Computed values

* Nb2OsB2 [P4/mnc]: r²SCAN unscreened plasma energy of free electrons 3.05 eV, sunlight absorbed by an opaque piece 43 %, daylight through a 10 nm film 20 %, width of hyperbolic range 0.00 eV, mean interband ε2 from 800 to 2500 nm 44